Calculated properties

[DFT-PBEsol] trigonal Ge3C [P3m1]: cell volume = 136.8 Å³, number of formula units Z = 2
[PET-MAD-S 1.6 (machine-learned potential)] orthorhombic Nb2V2CN3 [Imm2]: cell volume (16 atoms) = 158.8 Å³, volume per atom = 9.924 Å³
[DFT-HSE06] trigonal ScInPbCl6 (scandium indium lead chloride) [P312]: cell volume = 297.6 Å³, number of formula units Z = 1, volume per atom = 33.06 Å³
[MACE-MPA-0+D3(BJ) (machine-learned potential)] Na4H4TeS3 [Cm]: cell volume (Z = 2) = 438.0 Å³, volume per atom = 18.25 Å³
[DFT-r2SCAN] Fe2P-type Pd2Ge: cell volume (Z = 3) = 135.5 Å³
[RPBE] rock-salt InN [Fm-3m]: cell volume (Z = 4) = 108.0 Å³
[r2SCAN+U] orthorhombic Nd2CuO4 (neodymium copper oxide) [Cmce]: cell volume (28 atoms) = 367.6 Å³, volume per atom = 13.13 Å³
[r2SCAN+rVV10] KHgAs [P63/mmc]: cell volume = 173.7 Å³, number of atoms in the cell = 6, volume per atom = 28.95 Å³
[r2SCAN+rVV10] trigonal Mg2Al2Te2SeS2 [P-3m1]: cell volume (Z = 1) = 222.3 Å³
[rSCAN] chalcopyrite CdSnAs2 [I-42d]: cell volume = 452.9 Å³, number of atoms in the cell = 16
[r2SCAN+rVV10] cubic Ac4Rh3P (actinium rhodium phosphide) [Pm-3m]: cell volume (8 atoms) = 223.0 Å³
[r2SCAN+D3(BJ)] HfTiSnSe3S3 [Cm]: cell volume (18 atoms) = 419.2 Å³, volume per atom = 23.29 Å³